DFT results

Formula	Space group	Case	Theory	Result
Ca2CdAsSb	Cmc21	Bi substituting for Cd, 1 in 6	MACE-MPA-0 (machine-learned potential)	substitution energy E_sub 1.28 eV
Hf-Fe compound Hf2Fe7	C2/m, monoclinic	-	r²SCAN	E_surf for the lowest-energy termination of the most easily formed face 2.25 J m⁻²; work function of the most stable termination of the lowest-energy surface 4.57 eV
hafnium zirconium oxide Hf3ZrO8	P1, triclinic	-	r²SCAN	main Raman peak position 373 cm^-1; area percentage of the strongest Raman peak 9; differential Raman cross section per unit volume of the strongest line 55 ×10⁻⁹ per cm per sr; summed Raman efficiency ΣS_i (all peaks) 600 ×10⁻⁹ per cm per sr; average ion-clamped dielectric constant 4.79
CsKPH	P3m1, trigonal	-	r²SCAN+rVV10	valence-band separation E_v1 − E_v2 0.39 eV